CsNa₂PS₄ (#121) by r²SCAN+rVV10 -> conventional cell volume (16 atoms) 426.6 Å³, volume per atom 26.66 Å³
TlCdFe2Br8 (P1) by r²SCAN+U+rVV10 -> conventional cell volume 383.5 Å³, number of atoms in the cell 12
MgMnP2O7 (C2) by r²SCAN+U -> conventional cell volume (22 atoms) 242.4 Å³
CaSbO₂I (#63) by r²SCAN+rVV10 -> conventional cell volume 402.4 Å³, number of atoms in the cell 20
Sc₃TaO (#221) by MACE-MPA-0 (machine-learned potential) -> conventional cell volume 86.21 Å³, number of atoms in the cell 5
Co3Pd5 (Pmm2) by EAM (force field) -> conventional cell volume (Z = 1) 109.0 Å³, volume per atom 13.62 Å³
Na₂CdGe₂Se₆ (#9) by DFT-HSE06 -> conventional cell volume (44 atoms) 1252 Å³, volume per atom 28.45 Å³
Ba₂TiZrO₆ (#123) by DFT-PBEsol -> conventional cell volume 135.9 Å³, number of formula units Z 1
RbCaCl₃ (#127) by PET-OMAD-S (machine-learned potential) -> conventional cell volume (10 atoms) 293.0 Å³
PtNiSb₄ (#10) by DFT-PBEsol -> conventional cell volume (6 atoms) 132.4 Å³
SrMgCu₂ (#166) by HISS -> conventional cell volume (hexagonal axes) 287.2 Å³, number of atoms in the cell 12
Li₃V₂(HPO₄)₂(PO₄)₂ (#1) by r²SCAN+U -> conventional cell volume 275.9 Å³, number of atoms in the cell 27, volume per atom 10.22 Å³
TaWMo3 (I4mm) by DFT-r2SCAN -> conventional cell volume (Z = 2) 161.0 Å³
Bi₃FeMo₂O₁₂ (#15) by PBE+U -> conventional cell volume (72 atoms) 1035 Å³
Ca₃AsTaO₇ (#107) by PBE+D3(BJ) -> conventional cell volume 328.1 Å³, number of atoms in the cell 24
Cd6S2SeTe3 (P3m1) by Stillinger-Weber (force field) -> conventional cell volume (12 atoms) 356.0 Å³
Hf₂ZrSiO₈ (#115) by DFT-PBEsol -> conventional cell volume (12 atoms) 125.3 Å³
Sc4Ir2CoNi (C2/m) by DFT-r2SCAN -> conventional cell volume 256.0 Å³, number of atoms in the cell 16
MgHgF4 (Cmc21) by r²SCAN+rVV10 -> conventional cell volume (24 atoms) 296.4 Å³, volume per atom 12.35 Å³
CaMgAl (#74) by MS2 -> conventional cell volume 292.1 Å³, number of atoms in the cell 12
bcc Mo by WC -> conventional cell volume 30.83 Å³, number of atoms in the cell 2
In₂GaAlP₄ (#121) by DFT-PBEsol -> conventional cell volume 363.1 Å³, number of formula units Z 2
Ta₉Zn₂ (#2) by DFT-r2SCAN -> conventional cell volume (Z = 7) 1337 Å³
MgScTi (#129) by MACE-MPA-0 (machine-learned potential) -> conventional cell volume (Z = 2) 127.6 Å³
CdCl₂ (#166) by DFT (LDA) -> conventional cell volume (hexagonal axes) 200.0 Å³, number of atoms in the cell 9
Ru₂Rh₂Al₃Sn₂ (#139) by DFT-r2SCAN -> conventional cell volume (Z = 2) 282.2 Å³, volume per atom 15.68 Å³
Ge₅C₃ (#215) by DFT-PBE -> conventional cell volume 118.3 Å³, number of atoms in the cell 8
Ag₅IO₆ (#167) by HSE06+D3 -> conventional cell volume (hexagonal axes) 956.9 Å³, number of formula units Z 6
Sn₃SSeTe (#44) by PET-OMat-S (machine-learned potential) -> conventional cell volume (Z = 2) 345.5 Å³, volume per atom 28.79 Å³
EuAu2In4 (Pnma) by DFT-r2SCAN -> conventional cell volume (28 atoms) 653.8 Å³
Na₃Ca₂BiO₆ (#70) by DFT-HSE06 -> conventional cell volume (96 atoms) 1290 Å³
NiV₂O₆ (#15) by DFT-r2SCAN -> conventional cell volume (36 atoms) 465.4 Å³, volume per atom 12.93 Å³